According to LDA, 1T-PdSe2 (P-3m1) has a cell volume (Z = 1) of 56.08 Å³ and a volume per atom of 18.69 Å³.
According to HSE06, SrAuTeF (P4/nmm) has a unit cell volume of 180.0 Å³, a number of atoms in the cell of 8 and a volume per atom of 22.49 Å³.
According to r2SCAN+rVV10, C4H5N3O2 (P21/c) has a unit cell volume of 530.9 Å³ and a number of formula units Z of 4.
At the r2SCAN level, Ti3Si5C8 (P3m1) shows a conventional cell volume (16 atoms) of 181.9 Å³.